In₃Al₃As₂Sb₄ (P3m1, no. 156) by PET-OMAD-S (machine-learned potential) => Voigt–Reuss–Hill shear modulus 24.15 GPa, Hill-averaged Young's modulus 62.29 GPa, stiffness matrix element C11 82.89 GPa, stiffness matrix element C12 36.49 GPa, stiffness matrix element C13 27.06 GPa, stiffness matrix element C33 97.34 GPa